Calculated properties

With PBEsol, we obtain for NiCuAl (P3m1, No. 156) a room-temperature resistivity of 7.8 μΩ-cm.